- Ti5Ta in Cmmm, No. 65: EAM (force field) cell volume 214.2 Å³, number of atoms in the cell 12
- NiPdSn2 in P21/m, No. 11: r²SCAN cell volume (Z = 2) 145.8 Å³
- Ti4Ta4CrMo in P-1, No. 2: MACE-MPA-0 (machine-learned potential) cell volume 167.4 Å³, number of formula units Z 1, volume per atom 16.74 Å³
- K2S in Pnma: r²SCAN+D4 cell volume 362.7 Å³, number of atoms in the cell 12, volume per atom 30.23 Å³
- ZrTi2N3 in Immm, No. 71: PBE cell volume 126.1 Å³, number of atoms in the cell 12
- TaNbMo in Fmm2: r²SCAN cell volume (Z = 4) 205.8 Å³
- ZrTiO4 in P2/c: r²SCAN cell volume 127.6 Å³, number of atoms in the cell 12
- Li2Pt2B in Pbam: r²SCAN cell volume (10 atoms) 135.2 Å³